Simulation summary

Ge2STe (space group No. 8) by rev-vdW-DF2 => conventional cell volume 200.3 Å³, number of atoms in the cell 8
Cu2BeGeS4 (space group No. 121) by HSE06 => conventional cell volume (Z = 2) 277.4 Å³
Ti2NbAl3 (space group No. 65) by r2SCAN => conventional cell volume 194.4 Å³, number of atoms in the cell 12
wurtzite CdS (space group No. 186) by LDA => conventional cell volume (4 atoms) 96.29 Å³